DFT results

SrBa$_{2}$SeO$_{6}$ (2 1 0) surface in Fm-3m by r²SCAN → surface energy 1.01 J/m²
Mo$_{2}$Ba$_{3}$O$_{9}$ (01-12) surface in R-3c by r²SCAN → surface energy 0.43 J/m²
HfScAgO$_{4}$ (0 1 0) surface in Pmc2$_{1}$ by r²SCAN → surface energy 0.79 J/m²
Ga$_{8}$Cu$_{2}$Sr (1 0 3) surface in I4/mmm by r²SCAN → surface energy 0.90 J/m²
Al$_{8}$In$_{3}$MoSb$_{12}$ (1 0 -1) surface in P1 by r²SCAN → surface energy 0.62 J/m²
IrOsTa (0 1 0) surface in Pnma by r²SCAN → surface energy 2.57 J/m²
Be$_{2}$PN$_{3}$ (1 0 1) surface in Cc by r²SCAN (remark: may be polar) → surface energy 2.70 J/m²
SnFeF$_{4}$ (1 0 0) surface in P-1, outermost layer a half layer of Fe, subsurface F by r²SCAN+U → surface energy 0.36 J/m²
Zn$_{2}$BaO$_{3}$ (0 1 1) surface in Immm by r²SCAN → surface energy 0.81 J/m²
IrTiGe (2 3 1) surface in Ima2 by PBEsol → surface energy 1.75 J/m²
Sc$_{7}$Ag$_{8}$LaBa$_{16}$O$_{32}$ (1 0 0) surface in I4/mmm by r²SCAN (remark: may be polar) → surface energy 0.90 J/m²
Heusler Fe2TiSn in Fm-3m, (100) surface, ending in half a plane of Fe over TiSn by r²SCAN → surface energy 1.81 J/m²
Ba$_{3}$Bi$_{2}$P$_{4}$O$_{16}$ (3 1 -1) surface in C2/c by r²SCAN → surface energy 0.55 J/m²
Bi$_{5}$Pb$_{15}$Tl$_{7}$O (11-23) surface in R3m by r²SCAN+rVV10 → surface energy 0.48 J/m²
Sc$_{3}$GeTe$_{2}$ (0 1 0) surface in Immm by r²SCAN+rVV10 → surface energy 0.73 J/m²
CoFeSrSi$_{2}$ (1 0 0) surface in I-4m2, slab thickness = 9.9 Å by PBEsol → surface energy 1.85 J/m²
GaCo$_{6}$Ge (1 0 1) surface in P4/mmm by r²SCAN → surface energy 2.14 J/m²
La3ZnIn2 in P-3m1, (10-10) surface, 14.1 Å film by SCAN+rVV10 (remark: doubtful: it includes the strain energy of another functional's geometry) → surface energy 1.01 J/m²
Ag$_{3}$CaSr$_{2}$ (10-10) surface in P-3m1, slab thickness = 13.9 Å by PBEsol → surface energy 0.67 J/m²
TiBi$_{2}$O$_{5}$ (0 1 0) surface in Cmc2$_{1}$ by r²SCAN → surface energy 0.67 J/m²
Al$_{3}$InSb$_{4}$ (3 1 0) surface in P-43m by r²SCAN+rVV10 → surface energy 0.80 J/m²
MoReS2Te2 in Imm2, (110) surface, 15.0 Å film by r²SCAN → surface energy 0.46 J/m²
PtHo$_{2}$ (0 1 1) surface in Pnma by r²SCAN → surface energy 1.24 J/m²
MoPt2-type Pt$_{2}$V (1 1 0) surface, outermost layer Pt2V, subsurface Pt2V by r²SCAN → surface energy 2.06 J/m²